Calculated properties

Compound; Space group; Functional; Unit-cell volume (hexagonal axes, 30 atoms) [Å³]; Volume per atom [Å³]
bismuth indate (BiInO₃); No. 148; revPBE; 469.8; 15.66